Computed values

compound	symmetry	case	method	remark	result
clinoenstatite (MgO3Si)	-	mobile holes (h⁺)	r²SCAN + SOC	The holes are so heavy that they may hop rather than move in bands, which the calculation assumes	Seebeck coefficient at 300 K (doping 1e+18 per cm³) 706 μV/K; Seebeck coefficient at 300 K (doping 1e+19 per cm³) 508 μV/K; Seebeck coefficient at 300 K (doping 1e+20 per cm³) 311 μV/K; Seebeck coefficient at 300 K (doping 1e+21 per cm³) 124 μV/K
ordered AgIn0.5Al0.5	Pmm2	-	r²SCAN	-	interband ε2 (0.5 eV) 55; interband ε2 (0.75 eV) 72; interband ε2 (1 eV) 56; interband ε2 (1.25 eV) 38; interband ε2 (1.5 eV) 29; interband ε2 (2 eV) 21